Calculated properties

monoclinic CoW$_7$ [C2/m] was studied in PBEsol (remark: not the ground state), where its magnetic moment equals 1.86 μB per formula unit. cubic EuF$_2$ [Fm$\bar{3}$m] was studied in RPBE, where its magnetic moment equals 7.00 μB per formula unit. trigonal CrCo$_3$Li$_4$O$_8$ [P$\bar{3}$m1] was studied in r2SCAN+U, where its magnetic moment equals 0.00 μB per formula unit. RbYV2O6 [P4/mmm] was studied in r2SCAN (remark: other calculations of this phase find no net moment), where its magnetic moment equals 2.0 μB per formula unit. Cu2SiS3 [Cmc21] was studied in r2SCANh, where its magnetic moment equals 0.00 μB per formula unit. Within HSE06, trigonal Sc$_2$YN$_3$ [P$\bar{3}$m1] is found to have a magnetic moment of 0.00 μB per formula unit. rhombohedral GaY$_2$P$_3$ [R3m] was studied in r2SCAN+rVV10, where its magnetic moment equals 0.00 μB per formula unit. VF2 [P312] was studied in r2SCAN+rVV10, where its magnetic moment equals 1.00 μB per formula unit. tetragonal Pt$_3$Rh$_4$Ni [I4/mmm] was studied in r2SCAN, where its magnetic moment equals 3.97 μB per formula unit. orthorhombic Cd$_4$KP$_3$ [Cmcm] was studied in r2SCAN, where its magnetic moment equals 0.00 μB per formula unit. orthorhombic CoNaSi$_2$O$_6$ [Pbca] was studied in r2SCAN, where its magnetic moment equals 0.00 μB per formula unit. Within HSE06, triclinic MoW$_3$Al$_2$Cu$_2$O$_{16}$ [P1] is found to have a magnetic moment of 0.00 μB per formula unit. stranskiite (Zn$_2$CuAs$_2$O$_8$) was studied in PBEsol+SOC (remark: other calculations of this phase find no net moment), where its magnetic moment equals 1.00 μB per formula unit. Within r2SCAN, orthorhombic MnHfGe$_2$ [Pbam] is found to have a magnetic moment of 0.00 μB per formula unit. Within PBE, orthorhombic Pt$_2$Pd$_3$Cs$_{10}$ [Immm] is found to have a magnetic moment of 0.00 μB per formula unit. Within r2SCAN, monoclinic PdAg$_3$Cl$_6$F$_2$ [C2/m] is found to have a magnetic moment of 0.95 μB per formula unit.